DFT results

compound & space group & theory & result \\
\hline
Li5NbO5 & C2/m, monoclinic & PBE & unit cell volume 219.5 Å³; number of atoms in the cell 22 \\
GaSF & P3m1, trigonal & rVV10 & volume of the conventional unit cell 58.97 Å³; number of atoms in the cell 3 \\